Compound, Space group, Functional, Elastic constant (C15) [GPa]
SrLa2HfO6, "R3, rhombohedral", DFT-r2SCAN, 10.0